Computed values

In8Bi2AsP3 (Pm, No. 6) / DFT-r2SCAN / volume of the conventional unit cell 352.3 Å³ / number of formula units Z 1
rutile titania / PET-MAD-S 1.6 (machine-learned potential) / volume of the unit cell (6 atoms) 62.40 Å³
PbGeF8 (C2/m, No. 12) / PET-MAD-S 1.6+D3(BJ) (machine-learned potential) / unit cell volume (20 atoms) 259.2 Å³
BaMgIn3 (I-4m2) / r²SCAN+rVV10 / cell volume (10 atoms) 290.0 Å³
VRuAs (vanadium ruthenium arsenide) (Pnma, No. 62) / DFT-r2SCAN / volume of the unit cell (Z = 4) 175.2 Å³
RhPt3 intermetallic (I4/mmm, No. 139) / DFT-r2SCAN / volume of the conventional unit cell (Z = 2) 119.2 Å³
BaAgScS3 (barium silver scandium sulfide) (Pnma, No. 62) / DFT-r2SCAN / cell volume (24 atoms) 557.0 Å³
Sc2NiAg intermetallic (P4/mmm, No. 123) / DFT-HSE06 / conventional cell volume (4 atoms) 71.59 Å³
Hf7Ru(P2O7)8 (P1, No. 1) / DFT-r2SCAN / unit cell volume (Z = 1) 1141 Å³ / volume per atom 14.26 Å³
NbMnAs (niobium manganese arsenide) (P-62m, No. 189) / DFT-r2SCAN / unit cell volume 136.3 Å³ / number of atoms in the cell 9
K2MnI6 (Fm-3m) / DFT-PBEsol / unit cell volume 1319 Å³ / number of formula units Z 4
NbV3Mn6 intermetallic (P4/mmm, No. 123) / DFT-r2SCAN / unit cell volume (Z = 1) 142.3 Å³ / volume per atom 14.23 Å³